Calculated properties

1. Ac3K4LaSe8 (No. 166): r²SCAN+rVV10 ⟨V_Bader⟩(K) 22.1 Å³, ⟨V_Bader⟩(La) 22.7 Å³, ⟨V_Bader⟩(Ac) 26.0 Å³, ⟨V_Bader⟩(Se) 43.2 Å³
2. Ba3GeO4 (No. 31): r2SCAN meta-GGA ⟨V_Bader⟩(Ba) 24.9 Å³, ⟨V_Bader⟩(Ge) 21.9 Å³, ⟨V_Bader⟩(O) 16.7 Å³
3. Mn4P2Y (No. 136): r2SCAN meta-GGA ⟨V_Bader⟩(Y) 14.4 Å³, ⟨V_Bader⟩(Mn) 12.3 Å³, ⟨V_Bader⟩(P) 19.2 Å³
4. Ir5RhSc6 (No. 65): r2SCAN meta-GGA ⟨V_Bader⟩(Sc) 9.5 Å³, ⟨V_Bader⟩(Rh) 21.4 Å³, ⟨V_Bader⟩(Ir) 24.0 Å³
5. C14H14CdO8 (No. 2): r²SCAN+rVV10 ⟨V_Bader⟩(Cd) 15.0 Å³, ⟨V_Bader⟩(H) 4.9 Å³, ⟨V_Bader⟩(C) 9.0 Å³, ⟨V_Bader⟩(O) 15.7 Å³
6. Au3Ba2In4Rh (No. 115): r2SCAN meta-GGA ⟨V_Bader⟩(Ba) 27.1 Å³, ⟨V_Bader⟩(Rh) 24.7 Å³, ⟨V_Bader⟩(Au) 29.3 Å³, ⟨V_Bader⟩(In) 22.5 Å³
7. As2BaRh5 (No. 71): r2SCAN meta-GGA ⟨V_Bader⟩(Ba) 22.7 Å³, ⟨V_Bader⟩(Rh) 17.4 Å³, ⟨V_Bader⟩(As) 14.8 Å³
8. Sr4CaF10 (I4/m): r2SCAN meta-GGA ⟨V_Bader⟩(Sr) 16.2 Å³, ⟨V_Bader⟩(Ca) 11.8 Å³, ⟨V_Bader⟩(F) 15.5 Å³
9. Ag4S8Sb3 (No. 166): r2SCAN meta-GGA ⟨V_Bader⟩(Ag) 20.0 Å³, ⟨V_Bader⟩(Sb) 18.3 Å³, ⟨V_Bader⟩(S) 25.4 Å³
10. Al4Cu2LaSi (No. 129): r2SCAN meta-GGA ⟨V_Bader⟩(La) 21.4 Å³, ⟨V_Bader⟩(Cu) 25.2 Å³, ⟨V_Bader⟩(Al) 10.2 Å³, ⟨V_Bader⟩(Si) 27.2 Å³
11. BaO4Te (No. 88): r2SCAN meta-GGA ⟨V_Bader⟩(Ba) 23.9 Å³, ⟨V_Bader⟩(Te) 11.6 Å³, ⟨V_Bader⟩(O) 16.7 Å³
12. B5Na3O10Sr (No. 2): r2SCAN meta-GGA ⟨V_Bader⟩(Na) 8.8 Å³, ⟨V_Bader⟩(Sr) 16.7 Å³, ⟨V_Bader⟩(B) 1.6 Å³, ⟨V_Bader⟩(O) 17.0 Å³
13. Mo2Mn6P3 (Pmmn): r2SCAN meta-GGA ⟨V_Bader⟩(Mo) 14.6 Å³, ⟨V_Bader⟩(Mn) 10.9 Å³, ⟨V_Bader⟩(P) 15.2 Å³
14. Ga2NiPt (No. 12): r2SCAN meta-GGA ⟨V_Bader⟩(Ni) 12.5 Å³, ⟨V_Bader⟩(Pt) 19.5 Å³, ⟨V_Bader⟩(Ga) 13.6 Å³
15. Am2Cl8Fr (No. 12): r²SCAN+rVV10 ⟨V_Bader⟩(Fr) 37.7 Å³, ⟨V_Bader⟩(Am) 18.3 Å³, ⟨V_Bader⟩(Cl) 27.7 Å³
16. K2CeI6 (R-3): r²SCAN+rVV10 ⟨V_Bader⟩(K) 24.4 Å³, ⟨V_Bader⟩(Ce) 20.2 Å³, ⟨V_Bader⟩(I) 53.9 Å³
17. B2Nb3Ru5 (No. 127): r2SCAN meta-GGA ⟨V_Bader⟩(Nb) 12.8 Å³, ⟨V_Bader⟩(Ru) 15.9 Å³, ⟨V_Bader⟩(B) 7.3 Å³
18. Fr2Li3GaO4 (Ibam): r2SCAN meta-GGA ⟨V_Bader⟩(Fr) 33.2 Å³, ⟨V_Bader⟩(Li) 3.1 Å³, ⟨V_Bader⟩(Ga) 8.9 Å³, ⟨V_Bader⟩(O) 17.8 Å³
19. Al4Au3Ba2Ga (No. 115): r2SCAN meta-GGA ⟨V_Bader⟩(Ba) 25.3 Å³, ⟨V_Bader⟩(Au) 34.3 Å³, ⟨V_Bader⟩(Ga) 24.6 Å³, ⟨V_Bader⟩(Al) 12.1 Å³
20. AgCuSe2 (C2/m): r2SCAN meta-GGA ⟨V_Bader⟩(Ag) 20.1 Å³, ⟨V_Bader⟩(Cu) 13.4 Å³, ⟨V_Bader⟩(Se) 24.6 Å³
21. SrAu2Te2 (P-3m1): r²SCAN+rVV10 ⟨V_Bader⟩(Sr) 19.0 Å³, ⟨V_Bader⟩(Au) 28.8 Å³, ⟨V_Bader⟩(Te) 35.0 Å³
22. LaRh3 (No. 166): r2SCAN meta-GGA ⟨V_Bader⟩(La) 19.7 Å³, ⟨V_Bader⟩(Rh) 17.5 Å³
23. CaF6KMo (No. 163): r²SCAN+U ⟨V_Bader⟩(K) 20.6 Å³, ⟨V_Bader⟩(Ca) 12.2 Å³, ⟨V_Bader⟩(Mo) 13.3 Å³, ⟨V_Bader⟩(F) 17.9 Å³
24. C12H16N4Na (No. 15): r²SCAN+rVV10 ⟨V_Bader⟩(Na) 9.2 Å³, ⟨V_Bader⟩(C) 10.0 Å³, ⟨V_Bader⟩(N) 15.6 Å³, ⟨V_Bader⟩(H) 6.3 Å³
25. Ir2Si2Th (No. 129): r2SCAN meta-GGA ⟨V_Bader⟩(Th) 20.1 Å³, ⟨V_Bader⟩(Ir) 22.2 Å³, ⟨V_Bader⟩(Si) 11.1 Å³
26. Ac2Mn2O3Se2 (No. 139): r2SCAN meta-GGA ⟨V_Bader⟩(Mn) 11.3 Å³, ⟨V_Bader⟩(Ac) 22.6 Å³, ⟨V_Bader⟩(O) 14.0 Å³, ⟨V_Bader⟩(Se) 30.7 Å³
27. AgBaNbS4 (No. 11): r²SCAN+rVV10 ⟨V_Bader⟩(Ag) 20.5 Å³, ⟨V_Bader⟩(Ba) 27.2 Å³, ⟨V_Bader⟩(Nb) 13.6 Å³, ⟨V_Bader⟩(S) 29.4 Å³
28. Sr4N2S (Cmcm): r2SCAN meta-GGA ⟨V_Bader⟩(Sr) 20.1 Å³, ⟨V_Bader⟩(N) 23.6 Å³, ⟨V_Bader⟩(S) 34.7 Å³
29. ClF3KSb (No. 61): r2SCAN meta-GGA ⟨V_Bader⟩(K) 20.4 Å³, ⟨V_Bader⟩(Sb) 19.7 Å³, ⟨V_Bader⟩(Cl) 31.6 Å³, ⟨V_Bader⟩(F) 15.5 Å³
30. AlN2Ti3 (No. 194): r2SCAN meta-GGA ⟨V_Bader⟩(Al) 20.6 Å³, ⟨V_Bader⟩(Ti) 9.4 Å³, ⟨V_Bader⟩(N) 11.2 Å³
31. Ca3Cu4Al2 (C2/m): r2SCAN meta-GGA ⟨V_Bader⟩(Ca) 15.3 Å³, ⟨V_Bader⟩(Cu) 24.5 Å³, ⟨V_Bader⟩(Al) 19.1 Å³
32. Co3PtSe8 (No. 12): r²SCAN+rVV10 ⟨V_Bader⟩(Co) 10.3 Å³, ⟨V_Bader⟩(Pt) 17.4 Å³, ⟨V_Bader⟩(Se) 21.5 Å³